Computed values

Formula, Symmetry, Functional, Remark, Net moment [μB/formula unit]
Mg2SeS, P-4m2, DFT-r2SCAN, -, 0.00
MnNi2, Fd-3m, DFT-PBEsol, not the ground state, 4.88
ScI2, P-3m1, r2SCAN+rVV10, the magnetic order is undecided, 0.00
K2Ga4O7, P-31m, PBE0, -, 0.00
TcK2Cl6, Fm-3m, HSE06+D3, -, 0.00
NiGeSe, Pmn21, r2SCAN+rVV10, -, 0.00
La3Zr5Ta2, Pmmn, DFT-r2SCAN, -, 0.00
SnCl4, P-43m, r2SCAN+rVV10, -, 0.00
AgFeRh4Al2, P4/mmm, MS1, another spin order may be lower, 4.67
PdFeB2, Imma, DFT-PBEsol, another spin order may be lower, 0.77
CoPd2NiAl4, I4mm, WC, -, 0.45
ThMg2, P6/mmm, DFT-r2SCAN, -, 0.00
MnTiHg2O6, P4/mmm, DFT-PBE, another spin order may be lower, 3.05
IrSc3, Cmcm, DFT-r2SCAN, -, 0.00
NaFeSe2, Pna21, r2SCAN+rVV10, -, 0.00
LaCr3B4O12, R32, DFT-r2SCAN, -, 9.0